Computed values

Formula, Symmetry, Method, Calculated band gap Eg [eV]
NpCl2F2, P-1, r²SCAN+rVV10, 1.4